Calculated properties

Compound & Symmetry & System & Functional & Remark & Result \\
\hline
Zr3Ru & Cmcm & - & DFT (r2SCAN) & - & ρλ product along the least favorable axis 21.3 ×10⁻¹⁶ Ω m² \\
P21/c As2Se3(010) on Fm-3m RbI(110) & - & - & r2SCAN+rVV10 & - & work of separation per unit area 0.22 J m-2; shortest nearest-neighbour distance across the interface 3.45 angstrom; interfacial dipole 0.26 eV \\
Sc$_2$Cu$_4$ZnGa$_3$ & No. 115 & - & DFT (r2SCAN) & elastically unstable & crystal density 6.61 g/cm3 \\
SrNi2In & R3m & - & DFT (r2SCAN) & - & principal component of the electric field gradient at the strontium site -3.85 ×10²¹ V/m²; strontium electric field gradient (EFG) asymmetry parameter 0.00; abs(C$_Q$) for Sr 28.4 MHz; highest NQR transition frequency for Sr 4.74 MHz; principal component of the electric field gradient at the indium site -6.72 ×10²¹ V/m²; indium electric field gradient (EFG) asymmetry parameter 0.00 \\
Ba2AuGe3 & P-6m2 & - & DFT (r2SCAN) & - & ρλ product along the least favorable axis 63.3 ×10⁻¹⁶ Ω m² \\
Sr2GaWO6 & P21/c & - & r2SCAN+U & - & principal component of the electric field gradient at the strontium site 2.50 ×10²¹ V/m²; strontium electric field gradient (EFG) asymmetry parameter 0.81; abs(C$_Q$) for Sr 18.4 MHz; highest NQR transition frequency for Sr 2.90 MHz; principal component of the electric field gradient at the gallium site 4.63 ×10²¹ V/m²; gallium electric field gradient (EFG) asymmetry parameter 0.33 \\
SrGa$_2$Br$_4$ & No. 12 & - & r2SCAN+rVV10 & - & electron band mass 0.88 m_0 \\
ZrTe$_3$ & No. 11 & (1 0 -1)-oriented surface, Te-terminated, with 2 Te beneath & r2SCAN+rVV10 & - & work function Φ 4.6 eV \\